Simulation summary

According to PET-OMAD-S (machine-learned potential), orthorhombic TiAgInSn (space group Pmmm) has a shear modulus (Hill average) of 32.67 GPa, a Young's modulus (Hill average) of 87.48 GPa, a Poisson's ratio (Hill average) of 0.339, a longitudinal speed of sound in a polycrystal of 3.974 km/s, a transverse speed of sound in a polycrystal of 1.961 km/s and an elastic Debye temperature of 245.5 K.
At the PBEsol level, BaPd2Sb2 (space group I4/mmm) shows a volume of 24.1 Å³ per atom.
At the r2SCAN+rVV10 level, Pd13Te3(100) deposited on TiN(100) shows a work of separation of 2.04 J/m², a shortest distance across of 2.06 Å and a contact potential of 1.92 eV.
At the r2SCAN+rVV10 level, non-crystalline boron silicon oxide (B0.61Si0.39O1.695) (remark: a learned potential made the glass) shows a density of 1.972 g/cm³, a Young's modulus of 36.664 GPa, a mean coordination of the cations of 3.389, a mean bond length of 1.483 Å and a formation energy of -2.712 eV/atom.
According to r2SCAN with HSE06 band edges, a boron interstitial in orthorhombic lead tetraborate (space group Pmn2_1) (in the growth regime where the defect forms most readily) (remark: further charges may be stable) has a formation energy with Fermi level in mid gap of 3.21 eV.
At the r2SCAN with HSE06 band edges level, a zinc-site vacancy in tetragonal zinc silicate (space group I-42d) (in the growth regime where the defect forms most readily) (remark: further charges may be stable) shows a formation energy with Fermi level at valence band top (charge +2) of 3.49 eV, a formation energy with Fermi level at valence band top (charge +1) of 4.52 eV, a formation energy with Fermi level at valence band top (charge 0) of 5.83 eV, a formation energy with Fermi level at valence band top (charge -1) of 6.09 eV and a formation energy with Fermi level at valence band top (charge -2) of 8.26 eV.
At the PET-MAD-S 1.6+D3(BJ) (machine-learned potential) level, a 2D slab of rhombohedral chromium disulfide (space group R3m) (N = 2 layers) shows a cleavage energy of 0.42 J/m².
At the r2SCAN level, MgBeSi (space group P63/mmc) shows a root-mean-square Fermi velocity of 7.11 10⁵ m/s, a plasma frequency along a of 2.71 eV, a plasma frequency along b of 2.71 eV and a plasma frequency along c of 4.14 eV.